Calculated properties

We ran r²SCAN+U on SnFe₂Ba₃O₉ (#164) and found that its mean net atomic charge of Ba from Bader analysis is 1.58 e, its mean net atomic charge of Fe from Bader analysis is 1.95 e, its mean net atomic charge of Sn from Bader analysis is 2.53 e and its mean net atomic charge of O from Bader analysis is -1.24 e.
When Cr₄GaNiS₈ (#216) is calculated with r²SCAN, the magnetization M is 0.00 μB per atom.
We ran r²SCAN on Pr₄Na₅Si₄O₁₆F (#82) (remark: without LO-TO splitting) and found that its maximum zone-center phonon frequency (no LO-TO splitting) is 957 cm-1.
When InAgKF₆ (#5) is calculated with HSE, the calculated Eg^dir is 2.88 eV.
We ran HSE on Cs2KYBr6 (Fm-3m) (+3.6% biaxial strain in the (001) plane, other dimensions held) and found that its mean distance to the closest neighbouring atom is 3.130 Å, its minimum first-shell distance around K is 3.155 Å and its longest K bond length in the first coordination shell is 3.330 Å.
We ran r²SCAN on Sn₂Ga₄NiLa₂ (#139) and found that its Sn 5p PDOS at EF (states/eV/Sn atom) is 0.27.
When Sn₄Al₂La₃ (#12) is calculated with r²SCAN, the ρλ figure of merit along the worst transport axis is 29.6 ×10⁻¹⁶ Ω m².
We ran r²SCAN+rVV10 on amorphous Sn₀.₆₆Ga₀.₃₄O₁.₈₃ (remark: a learned potential made the glass) and found that its ρ is 6.14 g/cm^3.
When MoBaF₅ (#19) is calculated with r²SCAN+U, the energy above the convex hull is 0.0 meV per atom and the mass density is 5.25 g/cm^3.
We ran r²SCAN on ZnAu₄AgMg₂ (#123) and found that its imaginary dielectric function ε2 (interband only) at 3 eV is 3.5 and its imaginary dielectric function ε2 (interband only) at 5 eV is 3.8.
When Na4Ga3Si3O12Cl (P-43n) (at 300 K) is calculated with r²SCAN, the phonon thermal conductivity is 3.9 W/mK, the phonon thermal conductivity of the isotopically pure crystal is 3.9 W/mK, the κph with boundary scattering for 100 nm grains is 2.2 W/mK, the thermal diffusivity α (lattice only) is 2.0 mm²/s, the isochoric volumetric heat capacity is 1.91 MJ/(m³ K) and the heat-capacity-weighted anharmonic linewidth (% of frequency) is 2.4.
When SnBeCu₂S₄ (#121) is calculated with r²SCAN, the longitudinal e_max is 0.12 C/m2, the longitudinal d_max is 1.2 pC/N, the largest shear piezoelectric strain coefficient is 2.8 pC/N, the hydrostatic piezoelectric strain coefficient (magnitude) is 0.0 pC/N, the max. longitudinal piezo voltage constant g is 11.6 mV m/N and the maximum thickness-mode electromechanical coupling coefficient k_t² is 0.1 %.
We ran r²SCAN+rVV10 on C2H3N (Cmc21) and found that its energy above the convex hull is 229 meV per atom, its E_coh per atom is 4.55 eV atom⁻¹ and its mass density is 1.21 g/cm^3.
When Sr8Cu3In4N5 (Immm) is calculated with r²SCAN + spin-orbit coupling (remark: The undoped crystal's own electrons and holes change the coefficient by 10 μV/K or more up to 10²⁰ per cm³ at 300 K, up to 10²⁰ at 600 K and up to 10²¹ at 900 K, and the second set's often at heavier doping and lower temperature too. Those values, of which some even have their sign reversed, hang on the overlap, and on giving electrons and holes the same relaxation time. r2SCAN can close a real gap), the undoped Seebeck coefficient α at room temperature (scattering rate ∝ DOS) is -64 μV/K, the undoped Seebeck coefficient α at 600 K (scattering rate ∝ DOS) is -48 μV/K and the undoped Seebeck coefficient α at 900 K (scattering rate ∝ DOS) is -24 μV/K.
We ran r²SCAN with HSE06 band edges on Ni₂Ga₃ in contact with AlGaAs₂(001) (remark: this method failed its lab check) and found that its n-type SBH is 0.88 eV and its p-type SBH is 0.86 eV.
When interstitial H in Ba(OH)Br (Pnma) is calculated with HSE, the (+/−) level relative to the valence band maximum is 4.23 eV and the (+/−) level's depth below the conduction band minimum is 1.52 eV.
We ran HISS on the (001) BiScO₃ surface (#14) (thickness t = 15.0 Å) and found that its surface ionization energy is 6.49 eV.
When V₂Cs₂O₅ (#12) is calculated with r²SCAN+U, the electron effective mass m* is 3.30 mₑ.
When MgRuIn (Amm2) (-1.2% biaxial strain in the (001) plane) is calculated with r²SCAN (remark: doubtful: the average over energy may be far from the value at the Fermi level itself, and can even change the other way), the DOS near EF (about ±0.2 eV) is 0.369 states/eV per atom.
When tungstic oxide (#57) is calculated with G0W0 from r²SCAN, the electron energy at the onset of rapid impact ionization from G0W0 is 9.2 eV, the onset of fast hole impact ionization (II) in one-shot GW is 5.2 eV, the hot-electron lifetime 15 eV above the conduction band edge (G0W0) is 1.52 fs and the calculated G₀W₀ bandgap Eg entering the impact ionisation rates is 2.99 eV. Experiment gives WO3 (phase not stated) a band gap of 2.7 eV (indirect, approximate).
When NiCaK₂F₆ (#225) is calculated with HSE, the largest unsigned sphere-projected magnetic moment among nickel sites is 1.76 μB.
When Sc₆TeO₁₂ (#148) is calculated with r²SCAN, the formation energy per atom is -3.33 eV atom⁻¹.
We ran r²SCAN on beta-MoB2 (R-3m) and found that its square root of the c-axis mean-square displacement (MSD) of Mo at 298 K is 0.042 Å, its Mo RMS displacement ⊥ c at 298 K is 0.044 Å, its square root of the c-axis mean-square displacement (MSD) of B at 298 K is 0.061 Å and its B RMS displacement ⊥ c at 298 K is 0.058 Å.
When P63/mmc AuSn(10-10) on R3m MoS2(0001) is calculated with r²SCAN+rVV10 (remark: this method failed a lab check: work of separation), the work of separation is 0.40 J/m2.